First-principles data

Formula; Symmetry; Functional; Total spin magnetisation (μ₀M_spin) [T]
orthorhombic Y2Fe5B4; Fmmm, #69; r2SCAN+SOC; 0.45
monoclinic VNi2Pt8; C2/m, #12; r2SCAN+SOC; 0.14
tetragonal CaCo4B4; P42/n, #86; r2SCAN+SOC; 0.11
orthorhombic FePd6Al; Cmmm, #65; r2SCAN+SOC; 0.43
tetragonal Ni12Pt3Al; P4/mmm, #123; r2SCAN+SOC; 0.56
monoclinic ScHfCoSi2; C2/m, #12; r2SCAN+SOC; 0.08
Mn2Co4Zn2C; I4/mmm; r2SCAN+SOC; 1.27
orthorhombic MnPd14Pt; Amm2, #38; r2SCAN+SOC; 0.48
tetragonal Ni2PtAu; P4/nmm, #129; r2SCAN+SOC; 0.41
monoclinic VFe2Ni6; C2/m, #12; r2SCAN+SOC; 0.92
orthorhombic Ni6PdPt5; Immm, #71; r2SCAN+SOC; 0.57
Ni5Zn; C2/m; r2SCAN+SOC; 0.52